DFT results

C<sub>8</sub>H<sub>20</sub>F<sub>4</sub>O<sub>4</sub>Te in P2<sub>1</sub>, #4 by r2SCAN+rVV10 -> 5s orbital population per Te atom (occupied states) 1.6, centroid of the occupied Te 5s PDOS (E<sub>VBM</sub> = 0) -8.35 eV, 5p orbital population per Te atom (occupied states) 1.5, centroid of the occupied Te 5p PDOS (E<sub>VBM</sub> = 0) -5.24 eV, 2p orbital population per F atom (occupied states) 5.6, centroid of the occupied F 2p PDOS (E<sub>VBM</sub> = 0) -3.75 eV
PdK<sub>2</sub>ICl<sub>3</sub> in Amm2, #38 by r2SCAN+rVV10 -> E<sub>hull</sub> 35 meV per atom, cohesion energy 3.17 eV atom⁻¹, theoretical density 3.28 g/cm3, ΔH<sub>f</sub> (incl. SOC) -1.504 eV atom⁻¹
Sn<sub>4</sub>CoFe in I422, #97 by r2SCAN meta-GGA -> elastic stiffness C11 169 GPa, elastic stiffness C12 25.2 GPa, elastic stiffness C13 44.1 GPa, elastic stiffness C33 174 GPa, elastic stiffness C44 38.7 GPa, elastic stiffness C66 59.4 GPa
Os<sub>2</sub>CaGe<sub>2</sub> in I4/mmm, #139 by GGA-PBEsol -> calculated electronic band gap 0.00 eV
film of Pmc2<sub>1</sub> AlInN<sub>2</sub>(010) [wurtzite (10-10)] on Pbcm TlF(100) by r2SCAN+rVV10 with HSE06 band edges -> E<sub>v</sub>(film) - E<sub>v</sub>(substrate) 0.79 eV, E<sub>c</sub>(film) - E<sub>c</sub>(substrate) -0.19 eV
R-3m NaHF<sub>2</sub>(01-12) with a Cmcm LaRh(010) overlayer by r2SCAN+rVV10 -> shortest distance across the interface 2.60 Å, dipole potential step across the interface 1.01 eV
NiTiSb in P6<sub>3</sub>mc, #186 by GGA-PBEsol -> lowest zone-center optical phonon frequency (negative if imaginary) 102.8 cm^-1, ρ<sub>ph</sub>(300 K) in the ab plane 159.9 μΩ cm, phonon-limited resistivity along the c axis at 300 K 25.35 μΩ cm, e-ph coupling constant 0.246, electron mean free path λ (300 K) 4.554 nm
BaSi<sub>6</sub>ON<sub>8</sub> in Imm2, #44 by r2SCAN meta-GGA -> m<sub>h</sub>* (Fröhlich model) 2.3 m_e, Frohlich mass (electron) 0.99 m_e
NpUMn<sub>2</sub>O<sub>8</sub> in Cmmm, #65 by r2SCAN+U shifted to the HSE06 gap -> n<sub>a</sub>(589 nm) 2.70, refractive index along the b axis at 589 nm 1.46, n<sub>c</sub>(589 nm) 3.24
Zn<sub>4</sub>NiY in P-6m2, #187 by SCAN -> DOS near E<sub>F</sub> (about ±0.2 eV) 0.526 states/eV per atom
WNiLa<sub>3</sub>O<sub>6</sub>S<sub>3</sub> in P6<sub>3</sub>/m, #176 by r2SCAN meta-GGA -> theoretical density 6.67 g/cm3
hcp Zn in P6<sub>3</sub>/mmc, #194, relaxed from Cmcm by GGA-PBEsol -> ρ<sub>ph</sub>(300 K) in the ab plane 5.292 μΩ cm, phonon-limited resistivity along the c axis at 300 K 5.916 μΩ cm, e-ph coupling constant 0.409, electron mean free path λ (300 K) 17.98 nm; vs experiment: resistivity 5.9 μΩ cm (hexagonal, single crystal, in the basal plane, 298 K), resistivity 6 μΩ cm (along c, heading says room temperature, text says near 0 C), electron–phonon coupling constant 0.37